Crystal	Space group	Functional	Result
Cu2Zn3O4	No. 7	DFT (r2SCAN)	unit cell volume (72 atoms) 856.8 Å³
Rb3SeBr	R-3m	DFT (r2SCAN)	unit cell volume (hexagonal axes) 1399 Å³; number of atoms in the cell 30
In2AlSb3	No. 156	r2SCAN+D3(BJ)	cell volume 194.7 Å³; number of formula units Z 1
Lu2Ni5B4	No. 12	DFT (r2SCAN)	unit cell volume (22 atoms) 250.6 Å³; volume per atom 11.39 Å³
ErHf2Sn	No. 63	DFT (r2SCAN)	cell volume (16 atoms) 372.2 Å³
Hg3Zn3SeS3Te2	Cm	hybrid DFT (HSE06)	cell volume (24 atoms) 633.6 Å³
AuLaTe2	No. 166	DFT (PBE)	unit-cell volume (hexagonal axes, 12 atoms) 371.5 Å³
rock-salt NbC	No. 225	DFT (r2SCAN)	cell volume V (8 atoms) 91.59 Å³; volume per atom 11.45 Å³
AlGaN2	P3m1	DFT (PBEsol)	unit cell volume 87.32 Å³; number of formula units Z 2
ZrPd5Zn	No. 123	MACE-MPA-0 (machine-learned potential)	cell volume (Z = 1) 117.0 Å³
LuPd3	No. 221	DFT (PBEsol)	unit cell volume 64.29 Å³; number of atoms in the cell 4; volume per atom 16.07 Å³
4Hb-TaS2	P63/mmc	rVV10	unit cell volume 237.3 Å³; number of formula units Z 4
AgCdF4	I4/mcm	DFT (r2SCAN)	unit cell volume (Z = 4) 320.4 Å³
Mn(OH)Cl	No. 186	r2SCAN+U+rVV10	unit cell volume 107.1 Å³; number of formula units Z 2
In2GaAlAs4	No. 156	GFN1-xTB (tight binding)	unit cell volume 197.7 Å³; number of formula units Z 1
M-HoTaO4	-	hybrid DFT (HSE06)	unit cell volume 289.9 Å³; number of formula units Z 4; volume per atom 12.08 Å³
FeCo7	No. 69	DFT (r2SCAN)	volume of the conventional unit cell 349.8 Å³; number of atoms in the cell 32
jeppeite (K2Ti6O13)	No. 12	rVV10	unit cell volume 546.8 Å³; number of formula units Z 2; volume per atom 13.02 Å³
CoMnFe2V2O10	No. 26	r2SCAN+U	cell volume V 414.4 Å³; number of atoms in the cell 32
Y4AlTeSe2	P2/m	r2SCAN+rVV10	cell volume V 207.9 Å³; number of atoms in the cell 8; volume per atom 25.99 Å³
SrSnS3	No. 62	r2SCAN+rVV10	volume of the conventional unit cell (20 atoms) 451.8 Å³
In2Ga2As3Sb	No. 8	DFT (PBEsol)	unit cell volume (16 atoms) 431.8 Å³
IrZn6	No. 225	DFT (r2SCAN)	unit cell volume (28 atoms) 418.3 Å³
β-Li3PO4	Pmn21	MACE-MPA-0 (machine-learned potential)	unit cell volume (16 atoms) 162.5 Å³